Calculated properties

trigonal TiAgTlBr6 (P312) | r2SCAN+rVV10 shifted to the HSE06 gap | calculated blueshift of the absorption onset from the bandgap 0.22 eV | optical absorption edge at 10 μm⁻¹ (direct transitions only) 1.95 eV | α at 589 nm (direct transitions only) 21 per μm | theoretical maximum power conversion efficiency of a 0.5 μm thick solar cell from direct absorption 22.3 %
Ca2CuZn2P3 (P63/mmc) | r2SCAN shifted to the HSE06 gap | calculated blueshift of the absorption onset from the bandgap 1.45 eV | optical absorption edge at 10 μm⁻¹ (direct transitions only) 2.78 eV | α at 589 nm (direct transitions only) 0.37 per μm | theoretical maximum power conversion efficiency of a 0.5 μm thick solar cell from direct absorption 6.7 %
orthorhombic CuYS2 (Pnma) | r2SCAN shifted to the HSE06 gap | calculated blueshift of the absorption onset from the bandgap 0.28 eV | optical absorption edge at 10 μm⁻¹ (direct transitions only) 3.27 eV | α at 589 nm (direct transitions only) 0.00 per μm | theoretical maximum power conversion efficiency of a 0.5 μm thick solar cell from direct absorption 4.8 %
rhombohedral Bi2AgCs5 (R-3m) | r2SCAN+rVV10 shifted to the HSE06 gap | calculated blueshift of the absorption onset from the bandgap 0.67 eV | optical absorption edge at 10 μm⁻¹ (direct transitions only) 1.87 eV | α at 589 nm (direct transitions only) 20 per μm | theoretical maximum power conversion efficiency of a 0.5 μm thick solar cell from direct absorption 15.6 %
triclinic VCl4 (vanadium(IV) chloride) (P-1) | r2SCAN+U+rVV10 shifted to the HSE06 gap | calculated blueshift of the absorption onset from the bandgap 0.15 eV | optical absorption edge at 10 μm⁻¹ (direct transitions only) 3.34 eV | α at 589 nm (direct transitions only) 0.00 per μm | theoretical maximum power conversion efficiency of a 0.5 μm thick solar cell from direct absorption 10.5 %
FeV3O8 (Cm) | r2SCAN+U shifted to the HSE06 gap | calculated blueshift of the absorption onset from the bandgap 0.06 eV | optical absorption edge at 10 μm⁻¹ (direct transitions only) 2.16 eV | α at 589 nm (direct transitions only) 0.00 per μm | theoretical maximum power conversion efficiency of a 0.5 μm thick solar cell from direct absorption 18.9 %
monoclinic UY2K3S6 (C2/m) | r2SCAN+rVV10 shifted to the HSE06 gap | calculated blueshift of the absorption onset from the bandgap 0.05 eV | α at 589 nm (direct transitions only) 2.5 per μm | theoretical maximum power conversion efficiency of a 0.5 μm thick solar cell from direct absorption 28.1 %
monoclinic IrK2Rb2O4 (C2/m) | r2SCAN shifted to the HSE06 gap | calculated blueshift of the absorption onset from the bandgap 0.01 eV | optical absorption edge at 10 μm⁻¹ (direct transitions only) 4.02 eV | α at 589 nm (direct transitions only) 0.00 per μm | theoretical maximum power conversion efficiency of a 0.5 μm thick solar cell from direct absorption 6.9 %
monoclinic TiBaS4 (C2/c) | r2SCAN+rVV10 shifted to the HSE06 gap | calculated blueshift of the absorption onset from the bandgap 0.19 eV | optical absorption edge at 10 μm⁻¹ (direct transitions only) 2.96 eV | α at 589 nm (direct transitions only) 0.00 per μm | theoretical maximum power conversion efficiency of a 0.5 μm thick solar cell from direct absorption 12.4 %
triclinic AgGaGeS4 (silver gallium germanium sulfide) (P1) | r2SCAN shifted to the HSE06 gap | calculated blueshift of the absorption onset from the bandgap 0.26 eV | optical absorption edge at 10 μm⁻¹ (direct transitions only) 3.87 eV | α at 589 nm (direct transitions only) 0.00 per μm | theoretical maximum power conversion efficiency of a 0.5 μm thick solar cell from direct absorption 5.5 %
monoclinic Pa2SCl8 (C2/m) | r2SCAN+rVV10 shifted to the HSE06 gap | calculated blueshift of the absorption onset from the bandgap 0.01 eV | optical absorption edge at 10 μm⁻¹ (direct transitions only) 2.71 eV | α at 589 nm (direct transitions only) 0.00 per μm | theoretical maximum power conversion efficiency of a 0.5 μm thick solar cell from direct absorption 9.3 %
rhombohedral PuTh3Sr3N8 (R-3m) | r2SCAN shifted to the HSE06 gap | calculated blueshift of the absorption onset from the bandgap 0.71 eV | optical absorption edge at 10 μm⁻¹ (direct transitions only) 2.82 eV | α at 589 nm (direct transitions only) 0.016 per μm | theoretical maximum power conversion efficiency of a 0.5 μm thick solar cell from direct absorption 10.0 %
orthorhombic Sr6IrC2N7 (P2_12_12) | r2SCAN shifted to the HSE06 gap | calculated blueshift of the absorption onset from the bandgap 0.00 eV | optical absorption edge at 10 μm⁻¹ (direct transitions only) 1.77 eV | α at 589 nm (direct transitions only) 4.8 per μm | theoretical maximum power conversion efficiency of a 0.5 μm thick solar cell from direct absorption 28.1 %
RbHgF4 (C2/c) | r2SCAN shifted to the HSE06 gap | calculated blueshift of the absorption onset from the bandgap 0.03 eV | optical absorption edge at 10 μm⁻¹ (direct transitions only) 3.58 eV | α at 589 nm (direct transitions only) 0.00 per μm | theoretical maximum power conversion efficiency of a 0.5 μm thick solar cell from direct absorption 5.9 %
orthorhombic TiAg2K2S4 (C222) | r2SCAN+rVV10 shifted to the HSE06 gap | calculated blueshift of the absorption onset from the bandgap 0.48 eV | optical absorption edge at 10 μm⁻¹ (direct transitions only) 3.39 eV | α at 589 nm (direct transitions only) 0.00 per μm | theoretical maximum power conversion efficiency of a 0.5 μm thick solar cell from direct absorption 4.7 %
orthorhombic PaBiNaS4 (Imma) | r2SCAN+rVV10 shifted to the HSE06 gap | calculated blueshift of the absorption onset from the bandgap 0.14 eV | optical absorption edge at 10 μm⁻¹ (direct transitions only) 4.47 eV | α at 589 nm (direct transitions only) 0.00 per μm | theoretical maximum power conversion efficiency of a 0.5 μm thick solar cell from direct absorption 14.1 %
orthorhombic Sn3HgCs2S8 (P2_12_12_1) | r2SCAN+rVV10 shifted to the HSE06 gap | calculated blueshift of the absorption onset from the bandgap 0.05 eV | optical absorption edge at 10 μm⁻¹ (direct transitions only) 3.45 eV | α at 589 nm (direct transitions only) 0.00 per μm | theoretical maximum power conversion efficiency of a 0.5 μm thick solar cell from direct absorption 9.3 %
orthorhombic BaNa2Si4 (Ima2) | r2SCAN shifted to the HSE06 gap | calculated blueshift of the absorption onset from the bandgap 0.31 eV | optical absorption edge at 10 μm⁻¹ (direct transitions only) 2.03 eV | α at 589 nm (direct transitions only) 12 per μm | theoretical maximum power conversion efficiency of a 0.5 μm thick solar cell from direct absorption 22.8 %
monoclinic AlPSe (P2_1/m) | r2SCAN+rVV10 shifted to the HSE06 gap | calculated blueshift of the absorption onset from the bandgap 1.17 eV | optical absorption edge at 10 μm⁻¹ (direct transitions only) 3.99 eV | α at 589 nm (direct transitions only) 0.53 per μm | theoretical maximum power conversion efficiency of a 0.5 μm thick solar cell from direct absorption 11.1 %
triclinic TiSr4N4 (P-1) | r2SCAN shifted to the HSE06 gap | calculated blueshift of the absorption onset from the bandgap 0.40 eV | optical absorption edge at 10 μm⁻¹ (direct transitions only) 3.04 eV | α at 589 nm (direct transitions only) 0.00 per μm | theoretical maximum power conversion efficiency of a 0.5 μm thick solar cell from direct absorption 12.9 %
monoclinic FeCuI2Cl2 (C2) | r2SCAN+U+rVV10 shifted to the HSE06 gap | calculated blueshift of the absorption onset from the bandgap 0.11 eV | optical absorption edge at 10 μm⁻¹ (direct transitions only) 2.12 eV | α at 589 nm (direct transitions only) 9.4 per μm | theoretical maximum power conversion efficiency of a 0.5 μm thick solar cell from direct absorption 23.0 %
orthorhombic LaAsTe (Pnma) | r2SCAN+rVV10 shifted to the HSE06 gap | calculated blueshift of the absorption onset from the bandgap 0.07 eV | optical absorption edge at 10 μm⁻¹ (direct transitions only) 1.62 eV | α at 589 nm (direct transitions only) 25 per μm | theoretical maximum power conversion efficiency of a 0.5 μm thick solar cell from direct absorption 11.2 %
triclinic HBr3 (P-1) | r2SCAN+rVV10 shifted to the HSE06 gap | calculated blueshift of the absorption onset from the bandgap 0.30 eV | optical absorption edge at 10 μm⁻¹ (direct transitions only) 3.69 eV | α at 589 nm (direct transitions only) 0.00 per μm | theoretical maximum power conversion efficiency of a 0.5 μm thick solar cell from direct absorption 4.5 %
Na3Y3NpSe8 (R-3m) | r2SCAN+rVV10 shifted to the HSE06 gap | calculated blueshift of the absorption onset from the bandgap 0.14 eV | optical absorption edge at 10 μm⁻¹ (direct transitions only) 3.17 eV | α at 589 nm (direct transitions only) 0.00 per μm | theoretical maximum power conversion efficiency of a 0.5 μm thick solar cell from direct absorption 9.8 %